DFT results

crystal, space group, theory, result
Cd2Zn2OTe3, #5, DFT (PBEsol), unit cell volume (Z = 2) 405.8 Å³; volume per atom 25.36 Å³
FeNi, R-3m, DFT (PBE), "unit cell volume (hexagonal axes, 6 atoms) 67.90 Å³"
Ti7C6Te, #194, DFT (PBEsol), unit cell volume (28 atoms) 312.5 Å³
Li6NH3, #148, DFT (PBE), cell volume V (hexagonal axes) 654.0 Å³; number of formula units Z 6
Fe2TmSi2, #139, MACE-MPA-0 (machine-learned potential), cell volume V (10 atoms) 147.3 Å³
MgCaS2, #166, DFT (PBE), "unit cell volume (hexagonal axes, Z = 3) 245.7 Å³; volume per atom 20.48 Å³"
Pt3NiSr2Ge4, #115, r2SCAN meta-GGA, conventional cell volume (10 atoms) 192.1 Å³
TcMnI6, #162, r2SCAN+U+rVV10, volume of the unit cell 291.0 Å³; number of atoms in the cell 8; volume per atom 36.38 Å³
In6CuSb2, #190, DFT (PBEsol), volume of the unit cell 447.4 Å³; number of atoms in the cell 18
In2Mg2Sr, #139, HISS, conventional cell volume (Z = 2) 287.1 Å³
palladium selenite, #11, DFT (PBE), unit-cell volume 169.5 Å³; number of formula units Z 2; volume per atom 16.95 Å³
Ga2Cu2Ca2Ba2O6SeS, #11, HSE06+D3, unit cell volume (Z = 2) 474.6 Å³
GaCa2Sr, #123, OFR2, volume of the conventional unit cell (Z = 1) 138.2 Å³
MnCo2Sn, P4/mmm, vdW-DF2, unit-cell volume 58.10 Å³; number of atoms in the cell 4
GdO2H2Cl, #11, r2SCAN meta-GGA, unit cell volume (Z = 2) 145.0 Å³
RbCd4AsP2, R-3m, r2SCAN+rVV10, "unit cell volume (hexagonal axes, 24 atoms) 612.2 Å³"